compound	symmetry	theory	remark	result
monoclinic Ge$_2$PtSe$_2$Te$_2$	C2/m	LDA	doubtful: it relaxed to a cell whose proportions differ from the given one's by over 8%	unit cell volume (14 atoms) 331.2 Å³
tetragonal VGaRu$_2$	P4/mmm	HSE12s	-	unit cell volume (4 atoms) 52.40 Å³; volume per atom 13.10 Å³